Simulation summary

| compound | symmetry | system | functional | remark | result |
|---|---|---|---|---|---|
| Hf<sub>2</sub>V<sub>2</sub>GeSi | P4mm | - | DFT (r2SCAN) | - | shear modulus G 86.2 GPa; tensile modulus 221 GPa; Poisson coefficient 0.28; mass density 9.61 g/cm3; modulus of hydrostatic compression 168 GPa; elastic anisotropy index Aᵁ 3.1 |
| KLiMnCl<sub>6</sub> | P312 | - | DFT (PBEsol) | - | atomic volume 25.6 Å^3/atom |
| Sr<sub>3</sub>Zn<sub>2</sub>As<sub>4</sub> | C2/m | - | r2SCAN+rVV10 | - | elastic modulus c<sub>44</sub> 40.8 GPa; elastic modulus c<sub>55</sub> 35.8 GPa; elastic modulus c<sub>66</sub> 29.3 GPa; elastic modulus c<sub>15</sub> 3.8 GPa; elastic modulus c<sub>25</sub> -0.9 GPa; elastic modulus c<sub>35</sub> 6.8 GPa |
| Li<sub>2</sub>MgPd<sub>3</sub>O<sub>8</sub> | R-3m | - | hybrid DFT (HSE06) | - | calculated direct band gap 2.91 eV; calculated SOC-corrected band gap 2.92 eV |
| Na<sub>4</sub>SnSe<sub>4</sub> | P-42<sub>1</sub>c | - | DFT (r2SCAN) | - | powder d<sub>eff</sub> 9.50 pm/V; largest nonlinear optical coefficient d with fundamental and second harmonic polarised in the same direction 13.0 pm/V; Miller's delta 0.232 pm/V |
| Rb<sub>4</sub>AlGa<sub>3</sub>Si<sub>2</sub>Ge<sub>2</sub> | Imm2 | +2.4% [001] uniaxial strain, lateral dimensions fixed | DFT (r2SCAN) | - | mean nearest-neighbour (NN) spacing 2.902 Å; min. Rb–1NN distance 3.784 Å; distance from rubidium to the furthest atom in its first coordination sphere 4.327 Å |
| CuMoO<sub>4</sub> | Cmcm | - | DFT (r2SCAN) | - | electron DOS mass m<sub>de</sub> 19 m_e; effective conduction band density of states (300 K) 2.1e+21 cm⁻³; energy offset of the next same-spin conduction band 0.05 eV; hole DOS mass m<sub>dh</sub> 17 m_e; effective density of states in the valence band at 300 K 1.8e+21 cm⁻³; ΔE to next VB (same spin) 0.22 eV |
| CrSnF<sub>4</sub> | C2/c | - | r2SCAN+U | - | CBM effective mass 0.89 m_e |
| Tl2MnBr4 | P21/m | - | hybrid DFT (HSE06) | - | max abs(m) in Mn atomic spheres 4.39 Bohr magnetons |
| MoCr<sub>2</sub>Si | Ama2 | - | DFT (r2SCAN) | - | resistivity × MFP, worst axis 22.1 ×10⁻¹⁶ Ω m² |
| Ac4As3 | I-43d | - | r2SCAN+rVV10 | - | maximum local magnetic moment 0.12 Bohr magnetons; spontaneous magnetization 0.09 T; modulus of the electron spin polarization P(E<sub>F</sub>) 36 % |
| Sc<sub>4</sub>Ru<sub>2</sub>RhGa | R-3m | - | DFT (r2SCAN) | metallic, and in good metals electrons carry most of the heat | B/G 2.77; speed of longitudinal sound waves 5.41 km/s; shear sound velocity 2.67 km/s; average sound velocity 3.00 km/s; Debye temperature 348 K; minimum lattice thermal conductivity 0.91 W/(m·K) |
| Cu3AsS0.417Se3.583 | I-42m | random alloy | DFT (r2SCAN) | - | mean nearest-neighbour Cu–S distance 2.26 Å; mean nearest-neighbour Cu–Se distance 2.39 Å; mean nearest-neighbour As–S distance 2.34 Å; mean nearest-neighbour As–Se distance 2.45 Å |
| RaLa<sub>2</sub>Br<sub>8</sub> | C2/m | - | r2SCAN+rVV10 | - | E<sub>hull</sub> 28 meV/atom; energy of cohesion 4.33 eV atom⁻¹; mass density 5.42 g/cm3; spin-orbit-corrected formation energy per atom -2.326 eV atom⁻¹ |
| CdGe0.5Si0.5P2 | I-42d | random alloy | hybrid DFT (HSE06) | - | calculated SOC-corrected band gap 2.01 eV |
| ScPSe<sub>4</sub> | C2/m | temperature: 600 K | r2SCAN+rVV10 | - | cubic anharmonic force as a percentage of the harmonic force at classical thermal displacements 26; 4ph percentage of the scattering rate of heat-carrying modes 20; off-diagonal contribution to lattice thermal conductivity in percent 17 |
| Sr<sub>4</sub>In<sub>3</sub>Si | Pmm2 | - | DFT (r2SCAN) | - | log-log slope of magnetic moment versus volume 0.29; modulus of hydrostatic compression 32.4 GPa |
| Ba<sub>7</sub>Zr(BO<sub>3</sub>)<sub>6</sub> | R-3 | - | DFT (r2SCAN) | - | vibrational contribution to the free energy at 50 K 82 meV/atom; vibrational contribution to the free energy at 100 K 79 meV/atom; vibrational contribution to the free energy at 200 K 67 meV/atom; vibrational contribution to the free energy at 298 K 47 meV/atom; vibrational contribution to the free energy at 600 K -46 meV/atom; vibrational contribution to the free energy at 1000 K -221 meV/atom |
| TaMo<sub>2</sub> | I4/mmm | - | DFT (r2SCAN) | - | volume-normalised absorption cross-section of a small spherical particle in water over 400–700 nm 9.7 μm²/μm³; volume-normalised absorption cross-section of a small spherical particle in water over 700–1350 nm 4.1 μm²/μm³ |
| MnP-type PdGe | Pnma | - | DFT (r2SCAN) | - | E<sub>coh</sub> 4.41 eV atom⁻¹ |
| Cd<sub>5</sub>Pb<sub>2</sub>S<sub>6</sub>Se | R3m | - | PET-OMat-S+D3(BJ) (machine-learned potential) | without LO-TO splitting | highest phonon wavenumber at q = 0 (without LO–TO splitting) 282 cm⁻¹ |
| Sr3SbBO3 | P63/mmc | - | AMSET without the carriers' screening of phonons (r2SCAN's bands fitted to HSE06's, with spin-orbit coupling) | - | hole mobility at 900 K (AMSET) 1 cm²/Vs; maximum p-type power factor at 900 K from AMSET 3.3 μW/(cm K²); p-type Seebeck coefficient S (10¹⁹ cm⁻³, 900 K, AMSET) 589 μV/K; peak p-type ZT at 900 K with an assumed lattice thermal conductivity 0.27; hole drift mobility along the second-best axis at T = 900 K from AMSET 1 cm²/Vs; 1/τ<sub>POP</sub> (holes, pure crystal, 900 K) 927.2 per ps |
| C10H7F3N2O2S | P-1 | - | hybrid DFT (HSE06) | - | calculated band gap 3.61 eV |
| La<sub>2</sub>AgS<sub>4</sub> | P2<sub>1</sub>/c | - | DFT (r2SCAN) | - | electron effective mass in a direction tilted 22 degrees from the a axis 0.78 m_e; electron mass parallel to the b-axis 2.9 m_e; effective mass of electrons at an angle of 6° to [101] 3.6 m_e |
| K3BiSe4 | Cmmm | - | HSEsol | - | lowest optical phonon frequency at Γ (imaginary shown as negative) 30.92 cm⁻¹ |
| Tl<sub>3</sub>Mg<sub>2</sub>PaS<sub>6</sub> | C2/m | - | DFT (r2SCAN) | - | electron mass 6° off the ab-plane normal 1.6 m_e; electron effective mass in a direction tilted 6 degrees from the a axis 3.5 m_e; electron mass parallel to the b-axis 3.6 m_e |
| Ru<sub>2</sub>B<sub>3</sub> | P6<sub>3</sub>/mmc | (10-10) surface plane, top layer Ru<sub>2</sub>B<sub>3</sub>, then Ru<sub>2</sub>B<sub>3</sub> | DFT (r2SCAN) | - | out-of-plane displacement of outer ruthenium atoms (positive away from the slab centre) -0.13 Å; out-of-plane displacement of outer boron atoms (positive away from the slab centre) -0.12 Å |
| Zr<sub>6</sub>PdSb<sub>2</sub> | P-62m | - | DFT (r2SCAN) | - | ε<sub>2</sub> at 0.5 eV excluding the intraband (Drude) term 41; ε<sub>2</sub> at 0.75 eV excluding the intraband (Drude) term 33; ε<sub>2</sub> at 1 eV excluding the intraband (Drude) term 32; ε<sub>2</sub> at 1.25 eV excluding the intraband (Drude) term 36; ε<sub>2</sub> at 1.5 eV excluding the intraband (Drude) term 32; ε<sub>2</sub> at 2 eV excluding the intraband (Drude) term 21 |
| La<sub>5</sub>Ge<sub>2</sub>Sb<sub>2</sub> | Cmce | - | r2SCAN+rVV10 | - | plasma frequency ω<sub>p</sub> 1.62 eV; rms Fermi velocity ⟨v_F²⟩^(1/2) 2.02 ×10⁵ m/s; ρ·λ 40.8 ×10⁻¹⁶ Ω m²; min. plasma freq. 1.48 eV; max. plasma freq. 1.80 eV; ρλ product along the best axis 33.8 ×10⁻¹⁶ Ω m² |
| α-GaN | - | lithium substituting for gallium next to aluminum substituting for gallium | DFT (r2SCAN) | - | binding energy of the complex (positive if bound) for (Al<sub>Ga</sub>–Li<sub>Ga</sub>)<sup>•</sup> from Al<sub>Ga</sub><sup>×</sup> + Li<sub>Ga</sub><sup>•</sup> -0.01 eV; binding energy of the complex (positive if bound) for (Al<sub>Ga</sub>–Li<sub>Ga</sub>)<sup>×</sup> from Al<sub>Ga</sub><sup>×</sup> + Li<sub>Ga</sub><sup>×</sup> 0.03 eV; binding energy of the complex (positive if bound) for (Al<sub>Ga</sub>–Li<sub>Ga</sub>)′ from Al<sub>Ga</sub><sup>×</sup> + Li<sub>Ga</sub>′ 0.04 eV; binding energy of the complex (positive if bound) for (Al<sub>Ga</sub>–Li<sub>Ga</sub>)′′ from Al<sub>Ga</sub><sup>×</sup> + Li<sub>Ga</sub>′′ 0.04 eV |
| KAgSnBr<sub>6</sub> | P-31c | - | r2SCAN+rVV10 | - | E<sub>hull</sub> 50 meV/atom; energy of cohesion 2.77 eV atom⁻¹; mass density 4.16 g/cm3; spin-orbit-corrected formation energy per atom -0.938 eV atom⁻¹ |
| Rh(001) on Y2O3(110) (bixbyite structure) | - | - | r2SCAN+rVV10 | - | vertical distance across the interface 2.22 Å |